Simulation summary

r2SCAN predicts that scheelite-type LiScF4 has an ω_max of 649 cm^-1, a highest longitudinal-optic mode frequency at the Brillouin zone centre of 649 cm^-1, a DOS-weighted average phonon frequency ωav of 322 cm^-1, a Debye characteristic temperature from the first moment of the phonon spectrum of 618 K, a widest gap in the phonon density of states of 0 cm^-1 and a ZPE of 59.9 meV per atom.